DFT results

LiP (lithium phosphide) (P2₁/c, no. 14) | r2SCAN | D_calc 2.01 g/cm3 | formation energy with respect to competing phases -8 meV atom⁻¹ | cohesive energy per atom 3.09 eV/atom; vs experimental value: density 2.022 g/cm³ (LiAs type, single crystal, X-ray density, X-ray diffraction)